Computed values

[r2SCAN] Pa2KCs2O7 (I4/mmm): magnetic moment on the protactinium atom = 0.04 μ_B